Calculations on monoclinic ZnCd₂Te₃ (Cc) with derived from AMSET without the carriers' screening of phonons (r2SCAN's bands fitted to HSE06's, with spin-orbit coupling), and from the phonons' Boltzmann equation (r2SCAN+rVV10) yield a peak figure of merit with holes at 600 K for the lattice scaled from 300 K of 0.339.
With derived from AMSET without the carriers' screening of phonons (r2SCAN's bands fitted to HSE06's, with spin-orbit coupling), and from the phonons' Boltzmann equation (r2SCAN), we obtain for In2S3 (R-3c) a peak figure of merit with holes at 600 K for the lattice scaled from 300 K of 0.287.
Calculations on monoclinic AlCdCuS₃ (Cm) with derived from AMSET without the carriers' screening of phonons (r2SCAN's bands fitted to HSE06's, with spin-orbit coupling), and from the phonons' Boltzmann equation (r2SCAN) yield a peak figure of merit with holes at 600 K for the lattice scaled from 300 K of 0.178.